Rh$_{5}$AgGa$_{4}$ intermetallic [P4/mmm] was studied in r2SCAN meta-GGA, where its elastic stiffness C11 equals 294 GPa, its elastic stiffness C12 equals 147 GPa, its elastic stiffness C13 equals 144 GPa, its elastic stiffness C33 equals 275 GPa, its elastic stiffness C44 equals 86.9 GPa and its elastic stiffness C66 equals 87.0 GPa.

Within r2SCAN+rVV10, C$_{18}$H$_{12}$F$_{4}$MnN$_{2}$O$_{6}$ [P$\bar{1}$] is found to have an elastic stiffness C11 of 25.8 GPa, an elastic stiffness C12 of 20.4 GPa, an elastic stiffness C13 of 19.5 GPa, an elastic stiffness C22 of 68.9 GPa, an elastic stiffness C23 of 43.5 GPa and an elastic stiffness C33 of 46.0 GPa.